Computed values

As12 Na1 Rh4 in Im-3, (310)-oriented surface
functional: DFT (PBEsol)
surface energy γ: 1.11 J/m²

TaMnRuRh in F-43m, (110) surface, ending in TaMnRuRh over TaMnRuRh
functional: DFT (r2SCAN)
surface energy γ: 2.51 J/m²

B2 Dy3 Er3 Pb2 in Pmmm, (001)-oriented surface
functional: DFT (r2SCAN)
surface energy γ: 1.14 J/m²

C1 Si1 Zr2 in Pmn21, (100)-oriented surface, 6.4 Å film
functional: DFT (r2SCAN)
remark: doubtful: it includes the strain energy of another functional's geometry
surface energy γ: 1.64 J/m²